DFT results

formula; symmetry; theory; result
KV(HPO3)2; Cmc21; r2SCAN+U; "nearest neighbours (H–P) 1.39 Å; nearest neighbours (P–O) 1.52 Å; nearest neighbours (V–O) 1.99 Å; nearest neighbours (K–O) 2.90 Å"
In7GeIrO8; F-43m; r²SCAN; "nearest neighbours (Ge–O) 1.78 Å; nearest neighbours (In–O) 2.12 Å; nearest neighbours (In–Ir) 2.55 Å"
BiCuS3; Pnma; r²SCAN; "nearest neighbours (S–S) 2.11 Å; nearest neighbours (Cu–S) 2.25 Å; nearest neighbours (Bi–S) 2.73 Å"
Mg2NiF6; P42/mnm; r2SCAN+U; "nearest neighbours (Mg–F) 1.98 Å; nearest neighbours (Ni–F) 2.00 Å"
Na2Ag2USe4; C2/m; r²SCAN; "nearest neighbours (Ag–Se) 2.62 Å; nearest neighbours (U–Se) 2.88 Å; nearest neighbours (Na–Se) 2.98 Å"
Hf4CuGa; P4/mcc; r²SCAN; "nearest neighbours (Cu–Cu) 2.63 Å; nearest neighbours (Ga–Ga) 2.63 Å; nearest neighbours (Hf–Cu) 2.78 Å"
SrMg9Pd3; C2/m; r²SCAN; "nearest neighbours (Mg–Pd) 2.76 Å; nearest neighbours (Sr–Mg) 3.37 Å"
La4Ni3Pb4; R3; r²SCAN; "nearest neighbours (Ni–Ni) 2.45 Å; nearest neighbours (La–Ni) 2.69 Å; nearest neighbours (Ni–Pb) 2.72 Å; nearest neighbours (Pb–Pb) 2.98 Å"
Li2MnAlO4; P21/c; r2SCAN+U; "nearest neighbours (Al–O) 1.77 Å; nearest neighbours (Mn–O) 1.87 Å; nearest neighbours (Li–O) 1.96 Å"
Rb2PuTa3O12; R-3m; r²SCAN; "nearest neighbours (Ta–O) 1.95 Å; nearest neighbours (Pu–O) 1.99 Å; nearest neighbours (Rb–O) 3.14 Å"
MgZrRh; P4/nmm; r²SCAN; "nearest neighbours (Zr–Rh) 2.75 Å; nearest neighbours (Mg–Rh) 2.79 Å"
Sc2Zn16Ga; R3m; r²SCAN; "nearest neighbours (Zn–Zn) 2.47 Å; nearest neighbours (Zn–Ga) 2.56 Å; nearest neighbours (Sc–Ga) 2.94 Å; nearest neighbours (Sc–Zn) 2.99 Å"
ScZrTiAl; P4/nmm; r²SCAN; "nearest neighbours (Ti–Al) 2.94 Å; nearest neighbours (Sc–Sc) 2.97 Å; nearest neighbours (Zr–Al) 2.97 Å"
Ba3TiTa4O15; P4/mbm; r²SCAN; "nearest neighbours (Ta–O) 1.90 Å; nearest neighbours (Ti–O) 1.96 Å; nearest neighbours (Ba–O) 2.78 Å"
BaEr2S4; Pnma; r²SCAN; "nearest neighbours (Er–S) 2.67 Å; nearest neighbours (Ba–S) 3.18 Å"
Ni5SiB; P4/mmm; r²SCAN; "nearest neighbours (Ni–B) 2.09 Å; nearest neighbours (Ni–Si) 2.43 Å"